Simulation summary

We ran HSE06 hybrid DFT on CsBrCl (C2/m) and found that its cell volume is 530.5 Å³, its number of formula units Z is 4 and its volume per atom is 44.21 Å³.